First-principles data

crystal	symmetry	theory	result
triclinic AmKO8S2	P-1	r2SCAN meta-GGA	americium site moment 5.53 μ_B
trigonal FeRuV	P-3m1	r2SCAN meta-GGA	vanadium site moment -0.36 μ_B; ruthenium site moment 0.49 μ_B
Sr2Ni17	R-3m	r2SCAN meta-GGA	strontium site moment -0.06 μ_B
monoclinic CeCs2LaS4	P2/m	r2SCAN+rVV10	cerium site moment 1.00 μ_B
Cs4EuSn3Se9	R3	r2SCAN+rVV10	europium site moment 6.79 μ_B
rhombohedral EuO4U	R-3m	r2SCAN meta-GGA	europium site moment 6.23 μ_B; uranium site moment 0.63 μ_B
cubic GaRu2W	Fm-3m	r2SCAN meta-GGA	ruthenium site moment 0.25 μ_B; tungsten site moment 0.11 μ_B
tetragonal Fr2KCmF6	I4/m	r2SCAN meta-GGA	Cm magnetic moment 6.35 μ_B
hollandite KO8V4	-	r2SCAN meta-GGA	vanadium site moment 0.99 μ_B
monoclinic Ca2IrO6Ti	P21/c	r2SCAN meta-GGA	titanium site moment -0.03 μ_B; iridium site moment 0.44 μ_B
tetragonal MoPd3Pt12	P4/mmm	r2SCAN meta-GGA	molybdenum site moment -0.30 μ_B
LiCuUS3	Cmcm	r2SCAN meta-GGA	copper site moment -0.05 μ_B; uranium site moment 1.93 μ_B